Crystal & Space group & System & Theory & Remark & Result \\
\hline
BaMgTe2O7 & Ama2 & C on O's site, site 4b at 0.25 0.49 0.96, in the growth that favours it most & r2SCAN with HSE06 band edges & further charges may be stable & formation energy with Fermi level at valence band top (charge 0) 6.37 eV \\
CoBi2O6 & P-31m & - & r2SCAN meta-GGA & - & formation energy -0.9 eV per atom \\
SrMg6Al2 & P4/mmm & - & DFT (PBEsol) & - & lowest optical phonon at the zone centre (negative if imaginary) 100.6 cm⁻¹ \\
Sr5Ir3O12 & P-62m & - & r2SCAN meta-GGA & - & volume 14 Å³ per atom \\
KTc2O2F9 & P2/c & - & HSE06 hybrid DFT & - & sizes of the largest moments within atomic spheres (Tc) 0.46 μB; sizes of the largest moments within atomic spheres (O) 0.10 μB \\
Ca3Ni3Al & Cmcm & - & r2SCAN meta-GGA & - & volume 20 Å³ per atom \\
Mn2N & P42/mnm & - & r2SCAN+SOC & - & magnetic anisotropy constant -0.28 MJ/m³; magnetic anisotropy energy -0.030 meV per magnetic atom \\
RuCuSn4 & I4/mcm & - & r2SCAN meta-GGA & - & computed band gap 0.0 eV \\
MoI3 & C2/m & - & LC-ωPBE & - & magnetic moment 0.0 μB per atom \\
Fm-3m Au(111) on R-3m Bi4Te3(10-14) & - & - & r2SCAN+rVV10 & this method failed a lab check: work of separation & work of separation 1.20 J/m² \\
GaTeSe2 & P1 & - & r2SCAN+rVV10 & - & elastic constant (C11) 66.9 GPa; elastic constant (C12) 9.9 GPa; elastic constant (C13) 4.3 GPa; elastic constant (C22) 25.4 GPa; elastic constant (C23) 19.9 GPa; elastic constant (C33) 58.7 GPa \\
BeCuGaSe3 & Cc & +0.5% biaxial strain in the (001) plane & HSE06 hybrid DFT & - & computed band gap 2.1 eV \\